Simulation summary

Sc5Ga2As (space group Amm2) | r²SCAN | 4s orbital population per As atom (occupied states): 1.6 | E_F-referenced center of mass of the occupied As 4s partial DOS: -11.54 eV | 4p orbital population per As atom (occupied states): 4.0 | E_F-referenced center of mass of the occupied As 4p partial DOS: -3.51 eV
cubic ZrO2 (111) grown on orthorhombic Zn2SnO4 (101) [spinel (111)] | r2SCAN+rVV10 | W_sep: 0.880 J/m^2 | shortest nearest-neighbour distance across the interface: 1.86 Å | interface dipole (ID): -0.711 eV
CaMg5Rh6 (space group Immm) | r²SCAN | Drude plasma frequency: 5.50 eV | v_F,rms: 6.17 ×10⁵ m/s | resistivity–mean free path product (ρλ): 10.5 ×10⁻¹⁶ Ω m² | ω_p,min: 5.26 eV | ħω_p (max): 5.82 eV | resistivity–mean free path product along the best axis: 9.47 ×10⁻¹⁶ Ω m²
Mn7O12 (space group #204) | HSE06 | maximum absolute local magnetic moment on Mn (atomic-sphere integration): 3.36 μ_B
Y5SiBi4 (space group I4/m) | r2SCAN+rVV10 | interband ε_2 at 0.5 eV: 14 | interband ε_2 at 0.75 eV: 27 | interband ε_2 at 1 eV: 20 | interband ε_2 at 1.25 eV: 14 | interband ε_2 at 1.5 eV: 11 | interband ε_2 at 2 eV: 8.7
Zr2Ni2Ga (space group #65) | r²SCAN | mean atomic volume: 16.3 Å³ per atom
TlTbS2 (space group #166) | r2SCAN+rVV10 | minimum terbium–sulfur bond distance d_min: 2.76 Å | minimum thallium–sulfur bond distance d_min: 3.21 Å
rhombohedral RbErS2 (10-14) grown on rhombohedral BaTiO3 (11-20) | r2SCAN+rVV10 | W_sep: 0.97 J/m^2 | shortest nearest-neighbour distance across the interface: 2.17 Å | interface dipole (ID): 0.04 eV
SrIrO4 (space group #36) | r2SCAN shifted to the HSE06 gap | refractive index n (λ → ∞): 2.93 | optical dielectric constant: 8.60 | real part of the complex refractive index at 589 nm: 3.91 | optical anisotropy Δn in the long-wavelength limit: 0.528 | 589 nm birefringence: 1.627 | absorption threshold for vertical transitions at α = 1 μm⁻¹: 1.75 eV
Sc4IrAg3 (space group #123) | r²SCAN | total DOS at the Fermi energy calculated with SOC: 0.74 per eV per atom
CrTiN (space group #129) | r²SCAN | Drude plasma frequency: 4.25 eV | v_F,rms: 5.63 ×10⁵ m/s | resistivity–mean free path product (ρλ): 16.2 ×10⁻¹⁶ Ω m² | ω_p,min: 0.81 eV | ħω_p (max): 5.17 eV | resistivity–mean free path product along the best axis: 10.9 ×10⁻¹⁶ Ω m²
La2CoNiCu2Si4 (space group P4mm), +3% biaxial strain in the (110) plane | PET-OMat-S (machine-learned potential) | mean atomic volume: 17.1 Å³ per atom
SnSi5C6 (space group #21) | r²SCAN | mean atomic volume: 11.1 Å³ per atom
Na2NiO2 (space group #36), for T = 600 K | r2SCAN+U | cubic anharmonic force as a percentage of the harmonic force at classical thermal displacements: 26 | four-phonon percentage of the total scattering rate of heat-carrying phonons: 23 | percentage of lattice thermal conductivity from wave-like tunnelling: 12
Ca2ZnGa (space group #225) | r²SCAN | DOS at the Fermi level: 0.48 per eV per atom
Ag2TlPBr6 (space group R-3) | MACE-MPA-0 (machine-learned potential) | C44: 3.86 GPa | VRH Poisson's ratio: 0.332 | polycrystalline P-wave velocity: 2.030 km/s | polycrystalline transverse sound velocity: 1.019 km/s | θ_D from elastic constants: 105.8 K